Calculated properties

crystal & symmetry & case & method & lowest ω$_{opt}$(Γ) (r2SCAN+vdW, negative if imaginary) [cm⁻¹] & highest Γ-point phonon frequency without LO-TO splitting (r2SCAN) [cm⁻¹] & r2SCAN frequency of the softest cell-doubling mode (imaginary shown as negative) [cm⁻¹] & largest imaginary phonon frequency (r2SCAN, given as negative, 0 if none) [cm⁻¹] & highest frequency in the r²SCAN phonon dispersion [cm⁻¹] & average phonon frequency (r2SCAN) [cm⁻¹] \\
\hline
TlLaS$_2$ & R$\bar{3}$m, no. 166 & element: Tl & r²SCAN+rVV10, harmonic & 45 & 246 & 31 & 0 & 277 & 133 \\